DFT results

1. trigonal In2AuSn2 (P3m1): r²SCAN+SOC unit cell volume 130.5 Å³, number of atoms in the cell 5
2. tetragonal AlYSn2 (I4/mmm): PET-OMat-S (machine-learned potential) unit cell volume 190.9 Å³, number of formula units Z 2, volume per atom 23.87 Å³
3. trigonal AuCu2Sn (P3m1): DFT-r2SCAN unit cell volume 67.21 Å³, number of atoms in the cell 4
4. AuCu3-type YIn3: DFT-PBE unit cell volume 100.7 Å³, number of atoms in the cell 4
5. α-Sr2Cu(BO3)2: r²SCAN+U unit cell volume (Z = 2) 271.7 Å³
6. hexagonal CuMgAs (P63mc): DFT-HSE06 unit cell volume (6 atoms) 118.4 Å³
7. tetragonal V5Fe (P4/mmm): DFT (LDA) unit cell volume (6 atoms) 71.94 Å³
8. tetragonal InGa2AsSb2 (I-4m2): DFT (LDA) unit cell volume (12 atoms) 332.3 Å³, volume per atom 27.69 Å³
9. hexagonal ScTi2B6 (P6/mmm): DFT-r2SCAN unit cell volume 80.86 Å³, number of formula units Z 1
10. RbLuS2 (P63/mmc): SOGGA unit cell volume 200.2 Å³, number of formula units Z 2
11. hexagonal Mo2Cu3Ni3 (P-6m2): EAM (force field) unit cell volume (8 atoms) 98.68 Å³
12. MgZrN2 (R-3m): DFT-PBE unit cell volume (hexagonal axes, 12 atoms) 138.7 Å³, volume per atom 11.56 Å³